Simulation summary

[r²SCAN] Heusler ScPd2Al (Fm-3m): bulk modulus B0 = 143 GPa
[r²SCAN] Sc2GaB2 (Cmmm): bulk modulus B0 = 128 GPa
[r²SCAN+U] triclinic LaCrRuO6 (P-1, triclinic): bulk modulus B0 = 150 GPa
[r²SCAN+U] monoclinic SrWO4 (P21/c, monoclinic): bulk modulus B0 = 88 GPa [lab value: SrWO4 (I41/a): bulk modulus 64 GPa]
[r²SCAN] tetragonal TaPd5Zn4 (P4/mmm, tetragonal): bulk modulus B0 = 172 GPa
[r²SCAN] MoRu2B4 (Immm): bulk modulus B0 = 328 GPa
[r²SCAN] tetragonal NbSiSb (P4/nmm, tetragonal): bulk modulus B0 = 142 GPa
[r²SCAN] Th6Mn23-type Zr6Fe23 (Fm-3m, cubic): bulk modulus B0 = 147 GPa
[r²SCAN+rVV10] MgCd3Se4 (I-42m): bulk modulus B0 = 53 GPa
[PBEsol] hexagonal LiSr2AgSb2 (P-6m2, hexagonal): bulk modulus B0 = 43 GPa
[PBEsol] tetragonal SrZnSi3 (I4mm, tetragonal): bulk modulus B0 = 73 GPa
[r²SCAN] rhombohedral Sc6Mg7 (R-3m, rhombohedral): bulk modulus B0 = 50 GPa
[r²SCAN] rhombohedral Fe3Co2 (R-3m, rhombohedral): bulk modulus B0 = 193 GPa
[r²SCAN] La4Ga3Ge (Pmm2): bulk modulus B0 = 53 GPa
[r²SCAN] tetragonal TmCu2Si2 (I4/mmm, tetragonal): bulk modulus B0 = 129 GPa
[PBEsol] cubic La2Si2O7 (Fd-3m, cubic): bulk modulus B0 = 207 GPa
[r²SCAN+rVV10] monoclinic Y6InSe5 (C2/m, monoclinic): bulk modulus B0 = 76 GPa
[PET-OMAD-S (machine-learned potential)] In4NP2As (Pmm2): bulk modulus B0 = 71 GPa
[MACE-MPA-0 (machine-learned potential)] LaNb2Al4 (I4/mmm): bulk modulus B0 = 105 GPa
[r²SCAN+rVV10] rhombohedral Sb2Te3 (R-3m, rhombohedral): bulk modulus B0 = 31 GPa [lab value: bulk modulus 44.8 GPa (single crystal)]
[r²SCAN+rVV10] monoclinic ScHfTe4 (P2/m, monoclinic): bulk modulus B0 = 30 GPa
[r²SCAN+rVV10] orthorhombic AuSiTe (Pnma, orthorhombic): bulk modulus B0 = 38 GPa
[PET-OMAD-S (machine-learned potential)] beta-Ti3Au: bulk modulus B0 = 135 GPa
[r²SCAN] cubic Ru2FeSn (Fm-3m, cubic): bulk modulus B0 = 219 GPa